First-principles data

Within r2SCAN meta-GGA, CaNi₃Zn₂ (P6/mmm) is found to have a total magnetic moment of 0.00 μB per formula unit.

Within r2SCAN meta-GGA, CMn₂Ti₃ (R32) is found to have a net magnetisation per formula unit of 0.00 μ_B.

Fe₄Mn₃ (R3m) was studied in DFT (PBEsol) (remark: not the ground state; doubtful), where its net magnetic moment equals 2.64 μB per formula unit.

MoSe₈Ti₂Zr (C2/m) was studied in HISS (remark: another spin order may be lower), where its total spin moment equals 2.21 μB per formula unit.

Ca₂Cu₂Pd (Immm) was studied in r2SCAN meta-GGA, where its total spin moment per formula unit equals 0.00 μB.

AuLaSb₂ (P4/nmm) was studied in r2SCAN+rVV10, where its total magnetization equals 0.00 μB per formula unit.

Within r2SCAN meta-GGA, FeGa (P4/mmm) is found to have a net magnetic moment of 0.00 μB per formula unit.

Within r2SCAN+U+rVV10, Bi2CuFeO6 (R3) is found to have a net magnetic moment of 3.0 μB per formula unit.

NbO₈Ti₃ (P2/m) was studied in r2SCAN meta-GGA (remark: the magnetic order is undecided), where its total spin moment equals 0.51 μB per formula unit.

C₆H₁₂CuN₂O₈ (P1̄) was studied in r2SCAN+D3(BJ), where its total magnetization equals 1.00 μB per formula unit.

AuCo₂Nb₂ (P4/mbm) was studied in r2SCAN meta-GGA, where its total spin moment per formula unit equals 0.00 μB.

Within r2SCAN meta-GGA, Ca₂O₁₈Ru₇ (P1̄) is found to have a total magnetic moment per formula unit of 0.00 μB.

Within r2SCAN meta-GGA, Mg3W7N12 (P-31m) is found to have a total magnetic moment of 0.00 μB/formula unit.

LaPdSi₃ (I4mm) was studied in DFT (PBE), where its total magnetization equals 0.00 μB per formula unit.

BiInNaSb₃ (Pnma) was studied in r2SCAN meta-GGA, where its magnetic moment equals 0.00 μB per formula unit.

Within r2SCAN meta-GGA, As₂CsSnZn₄ (P6̄m2) is found to have a magnetic moment of 0.00 μB per formula unit.

Al₂K₃O₁₂V₃ (Ia3̄d) was studied in r2SCAN meta-GGA, where its total spin moment equals 0.00 μB per formula unit.

Ag₂BeSiTe₄ (I4̄2m) was studied in HSEsol, where its net moment per formula unit equals 0.00 μB.

Br₁₂CaCr₃Cs₄ (Im3̄) was studied in r2SCAN meta-GGA, where its total magnetic moment equals 12.0 μB per formula unit.

Cu3Au-type MnNi₃ was studied in r2SCAN+rVV10, where its total spin moment equals 5.53 μB/formula unit.

Within HSE06 hybrid DFT, LuWB4 (P6/mmm) is found to have a magnetic moment per formula unit of 0.00 μB.

C₂CoY (P4₁) was studied in r2SCAN meta-GGA (remark: the magnetic order is undecided), where its net magnetic moment equals 0.00 μB per formula unit.

Within r2SCAN meta-GGA, B₂Co₂N₃Y₃ (I4/mmm) is found to have a magnetic moment per formula unit of 0.17 μB.

BaGa₂Se₅Sr (C2/c) was studied in r2SCAN meta-GGA, where its total spin moment equals 0.00 μB per formula unit.

AlAs₄In₃ (R3m) was studied in HSE06 hybrid DFT, where its total spin moment equals 0.00 μB per formula unit.

Within r2SCAN meta-GGA, LiNpS₂ (I4₁/amd) is found to have a magnetic moment per formula unit of 4.0 μB.

indium antimonate (P2₁/c) was studied in DFT (PBE), where its total magnetic moment equals 0.00 μB/formula unit.

Al₆MoNb (C2/m) was studied in HSE06 hybrid DFT (remark: another spin order may be lower), where its total spin moment equals 0.69 μB per formula unit.

AuFeSe₃Zn (P4/nmm) was studied in r2SCAN+rVV10, where its total magnetic moment per formula unit equals 0.00 μB.

Within r2SCAN meta-GGA, ZrNiAl-type HfPRu is found to have a net magnetic moment of 0.00 μB/formula unit.

Within r2SCAN+rVV10, Cs2NaAlCl6 (Fm-3m) is found to have a magnetic moment per formula unit of 0.00 μB.

CePd₂Sb₂Zr (C2/m) was studied in HSE06 hybrid DFT, where its magnetic moment equals 0.06 μB per formula unit.